- filled skutterudite LaFe4Sb12: HSE06+D3 (remark: in its own antiferromagnetic order) net moment 0.00 μB per formula unit
- trigonal BiMn5Te8 (P3m1): r2SCAN+rVV10 total magnetic moment 0.00 μB/formula unit
- triclinic Mn3Sn5Cl16 (P1): r2SCAN+U+rVV10 net moment 0.00 μB per formula unit
- orthorhombic Y3InS6 (Cmc21): r²SCAN net magnetic moment 0.00 μB per formula unit